DFT-r2SCAN predicts that SrCa3Zn8 in P3m1 has a field gradient Vzz (Sr) of 2.19 ×10²¹ V/m², a field gradient's asymmetry (Sr) of 0.00, a quadrupole coupling size (Sr) of 16.2 MHz and a highest NQR line (Sr) of 2.70 MHz.

DFT-r2SCAN gives orthorhombic V6RuRh intermetallic in Cmmm, orthorhombic a field gradient Vzz (Ru) of 10.2 ×10²¹ V/m², a field gradient's asymmetry (Ru) of 0.04, a quadrupole coupling size (Ru) of 114 MHz, a highest NQR line (Ru) of 34.2 MHz, a field gradient Vzz (Rh) of 7.32 ×10²¹ V/m² and a field gradient's asymmetry (Rh) of 0.11.

DFT-r2SCAN predicts that Hf3MoFe8 in R3m has a field gradient Vzz (Mo) of -0.21 ×10²¹ V/m², a field gradient's asymmetry (Mo) of 0.00, a quadrupole coupling size (Mo) of 0.110 MHz and a highest NQR line (Mo) of 0.033 MHz.

r2SCAN+rVV10 predicts that orthorhombic CaSnBi intermetallic in Cmcm, orthorhombic has a field gradient Vzz (Bi) of -76.0 ×10²¹ V/m², a field gradient's asymmetry (Bi) of 0.94, a quadrupole coupling size (Bi) of 775 MHz and a highest NQR line (Bi) of 120 MHz.